crystal; space group; system; functional; remark; result
Ni2Pt3Ge; No. 65; -; DFT (r2SCAN); -; states at Fermi level with spin-orbit coupling 0.74 per eV per atom
HfO2; Pca21; Mg on Hf's site next to Y on Hf's site; PBE0; -; binding energy (positive if they attract) (Mg_Hf(-2) + Y_Hf(-1) → Mg_Hf–Y_Hf(-3)) -0.26 eV
Ca2AgBiS4; No. 42; sulfur-site vacancy, on the 8d position, fractional coordinates 0.24, 0, 0.71; r2SCAN with HSE06 band edges; further charges may be stable; "zero phonon line (electron capture at charge +2) 0.69 eV; relaxation energy (electron capture at charge +2) 0.56 eV; mean phonon energy (electron capture at charge +2) 13 meV; lower bound on the Huang Rhys factor (electron capture at charge +2) 44.6; classical barrier to nonradiative capture (electron capture at charge +2) 0.01 eV"
Na(NH3)I; P21/m; -; r2SCAN + SOC; -; "valence spin splitting 0.00 meV; valence spin splitting coefficient α 0.00 eV Å; conduction spin splitting 0.00 meV; conduction spin splitting coefficient α 0.00 eV Å"
HfZr2Se6; P-3m1; -; r2SCAN + SOC; The undoped crystal's own electrons and holes change the coefficient by 10 μV/K or more up to 10¹⁸ per cm³ at 600 K and up to 10¹⁹ at 900 K, and the second set's often at heavier doping and lower temperature too. Those values hang on the gap, and on giving electrons and holes the same relaxation time. r2SCAN usually makes a gap too narrow. HSE06 gives these bands a gap of 0.82 eV; "undoped Seebeck coefficient (300 K) 59 μV/K; undoped Seebeck coefficient (600 K) 24 μV/K"
Sr3P14; No. 14; silicon at the phosphorus position, Wyckoff site 4e at 0.38, 0.71, 0.73, growth conditions giving the lowest defect formation energy; r2SCAN with HSE06 band edges; further charges may be stable; formation energy with Fermi level in mid gap 1.10 eV
amorphous Ti0.7Ta0.3O2.15–4H-SiC interface; -; -; DFT (r2SCAN); a learned potential made the glass; "insulator density 4.47 g/cm³; insulator's optical permittivity 4.28"
Y4RhTe2S; No. 10; -; r2SCAN+rVV10; -; "plasma frequency 2.72 eV; rms Fermi velocity 3.65 ×10⁵ m/s; resistivity times mean free path 25.5 ×10⁻¹⁶ Ω m²; lowest plasma frequency 2.31 eV; highest plasma frequency 3.02 eV; resistivity times mean free path along best axis 20.9 ×10⁻¹⁶ Ω m²"
Cu2TeCl6; No. 148; -; r2SCAN+rVV10 shifted to the HSE06 gap; -; "refractive index at long wavelengths 2.36; electronic permittivity 5.57; refractive index at 589 nm 2.65; birefringence at long wavelengths 0.257; birefringence at 589 nm 0.399; Abbe number 4.2"
Ba4Mg3H14; No. 189; -; DFT (r2SCAN); -; electron effective mass 0.91 m_e
MnPd3Al4; No. 123; -; DFT (r2SCAN); -; largest spin moment within a sphere 3.29 μB
Ba3Pb5; Cmcm; -; DFT (r2SCAN); -; states at Fermi level with spin-orbit coupling 0.50 per eV per atom